First-principles data

According to DFT (PBEsol), Sr2VTaO6 (#123) (remark: another spin order may be lower) has a total magnetic moment of 1.94 μB/formula unit.